With evGW0 from r2SCAN, we obtain for BaTi₂SnO₆ (space group R3m) a least direct gap by evGW0 of 3.78 eV.

Calculations on CaAlBO₄ (space group Pnma) with evGW0 from r2SCAN yield a least direct gap by evGW0 of 8.89 eV.

With evGW0 from r2SCAN, we obtain for CaTiN₂ (space group P4/nmm) a least direct gap by evGW0 of 2.31 eV.

Calculations on MgC₂ (space group P4₂/mnm) with evGW0 from PBE yield a least direct gap by evGW0 of 5.15 eV.

Calculations on CsAu (space group Pm-3m) with evGW0 from PBE yield a least direct gap by evGW0 of 2.92 eV.

Calculations on BaSrPI (space group R3m) with evGW0 from r2SCAN yield a least direct gap by evGW0 of 2.82 eV.